Simulation summary

r²SCAN gives the (0001) surface plane of Mn5Si3-type Y<sub>5</sub>Si<sub>3</sub> (terminated by Y<sub>3</sub>Si<sub>3</sub> over 2 Y and, on the other side, terminated by 2 Y over Y<sub>3</sub>Si<sub>3</sub>) a mean surface energy of 1.22 J/m² and a mean tensile surface stress averaged over directions of 0.4 N/m.
r²SCAN gives the (10-10) surface plane of GdPtP (space group P-6m2) (terminated by Gd over Pt and, on the other side, terminated by P over Pt) a mean surface energy of 1.79 J/m² and a mean tensile surface stress averaged over directions of 0.7 N/m.